Calculated properties

PuNi3-type YIr₃ by r²SCAN, from the Fermi surface -> average unscreened plasma frequency 3.09 eV